Computed values

rVV10 run on hexagonal vanadium disulfide in P6_3/mmc, constrained to the NbS2 lattice finished: min. optical phonon freq. at Γ (imag. as negative) = -101.0 1/cm
r2SCAN run on tetragonal Mn-Sn compound Mn2Sn in I4/mmm (remark: doubtful) finished: min. optical phonon freq. at Γ (imag. as negative) = 143.0 1/cm
SevenNet-l3i5+D3(BJ) (machine-learned potential) run on orthorhombic MgHg4Zn2Se7 (magnesium mercury zinc selenide) in Imm2 finished: min. optical phonon freq. at Γ (imag. as negative) = 14.97 1/cm
PBEsol run on tetragonal W-Ru-Cu compound WRuCu2 in I4/mmm finished: min. optical phonon freq. at Γ (imag. as negative) = 139.3 1/cm, phonon contribution to the basal-plane electrical resistivity at 300 K = 14.61 μΩ·cm, phonon resistivity ρ_ph parallel to c at T = 300 K = 30.29 μΩ·cm, e-ph coupling constant = 0.519, electron MFP at 300 K = 6.192 nm